First-principles data

Hf₂CN (R3̄m, rhombohedral) was studied in DFT (r2SCAN), where its rms displacement along one axis at 298 K (Hf) equals 0.050 Å, its rms displacement along one axis at 298 K (C) equals 0.057 Å and its rms displacement along one axis at 298 K (N) equals 0.061 Å.

Within r2SCAN+U, SrCo₄O₈ (C2/m, monoclinic) (600 K) is found to have a lattice thermal conductivity of 11 W/(m K), an isotopically pure lattice thermal conductivity of 11 W/(m K), a lattice thermal conductivity in 100 nm grains of 9.6 W/(m K), a lattice thermal diffusivity of 3.8 mm²/s, an isochoric heat capacity of 3.04 MJ/(m³ K) and a heat capacity weighted anharmonic linewidth percent of frequency of 1.4.

C₄H₁₄F₂CoN₂O₆ (P2₁/c, monoclinic) was studied in DFT (PBEsol), where its shear modulus (Hill average) equals 9.76 GPa, its Young's modulus (Hill average) equals 25.81 GPa, its largest spin moment on one atom equals 2.580 μB, its Poisson's ratio (Hill average) equals 0.322, its longitudinal speed of sound in a polycrystal equals 4.326 km/s and its transverse speed of sound in a polycrystal equals 2.217 km/s.

LaHfNi₁₀ (Pmmm, orthorhombic) was studied in DFT (r2SCAN), where its states at Fermi level with spin-orbit coupling equals 0.73 per eV per atom and its cohesive energy with spin-orbit coupling equals 4.87 eV/atom.